First-principles data

Q: What does PBE+U give for SrCoC2O6 [C2/m]?
A: The unit-cell volume is 240.8 Å³ and the number of formula units Z is 2.

Q: What does DFT-r2SCAN give for In2Si7 [P-31m]?
A: The unit-cell volume (Z = 1) is 161.8 Å³.

Q: What does r²SCAN+D3(BJ)-ATM give for AsIn2P [No. 31]?
A: The unit-cell volume is 214.2 Å³ and the number of formula units Z is 2.

Q: What does DFT-r2SCAN give for AlCa2Ni3 [No. 166]?
A: The unit-cell volume (hexagonal axes) is 293.6 Å³ and the number of atoms in the cell is 18.

Task: estimate the optB86b-vdW result for InSbS3 [P21/m].
Answer: unit-cell volume (10 atoms) 259.4 Å³

Task: estimate the Stillinger-Weber (force field) result for Cd2HgTe4Zn [No. 115].
Answer: unit-cell volume 259.3 Å³ and number of formula units Z 1

Q: What does DFT-r2SCAN give for Au2Ta3 [No. 139]?
A: The unit-cell volume (Z = 2) is 175.5 Å³.

Q: What does DFT-PBE give for Li2CuO2(O2) [C2/m]?
A: The unit-cell volume (14 atoms) is 135.9 Å³ and the volume per atom is 9.710 Å³.

Q: What does DFT-r2SCAN give for SnGe2SiSeS7 [P1]?
A: The unit-cell volume (12 atoms) is 305.3 Å³ and the volume per atom is 25.44 Å³.

Task: estimate the r²SCAN0 result for RbBr3 [R-3m].
Answer: unit-cell volume (hexagonal axes, 12 atoms) 622.9 Å³

Q: What does PET-OMat-S (machine-learned potential) give for Ni8N [P42/mnm]?
A: The unit-cell volume (18 atoms) is 187.1 Å³ and the volume per atom is 10.39 Å³.

Q: What does PET-OMat-S (machine-learned potential) give for Ga2SSe2 [No. 109]?
A: The unit-cell volume (Z = 4) is 576.4 Å³ and the volume per atom is 28.82 Å³.